formula  symmetry  system  functional  result
Bi₂FeSbO₈(010) slab  Cmmm, orthorhombic  outermost layer 2 O, subsurface Bi₂FeSbO₄  r²SCAN  sphere-integrated magnetic moment of the topmost iron atoms 3.01 μB
C₆H₆CuN₈O₄(001) slab  P2₁/c, monoclinic  outermost layer N (out of ON₂), subsurface N, CH, ON (out of ON₂) and N  r2SCAN+rVV10  sphere-integrated magnetic moment of the topmost copper atoms 0.61 μB
Cu(IO3)2  P21  (10-1) surface, ending in O (out of IO) over O, I (out of IO) and IO  r²SCAN  sphere-integrated magnetic moment of the topmost copper atoms 0.68 μB
Gd₂CBr(101̄0) slab  P6₃/mmc, hexagonal  outermost layer Br (out of Gd₂Br), subsurface 2 Gd (out of Gd₂Br) and 2 C  r²SCAN  sphere-integrated magnetic moment of the topmost gadolinium atoms 7.00 μB
In₂VTe₄(0001) slab  P3̄m1, trigonal  outermost layer Te, subsurface In  r2SCAN+rVV10  sphere-integrated magnetic moment of the topmost vanadium atoms 2.60 μB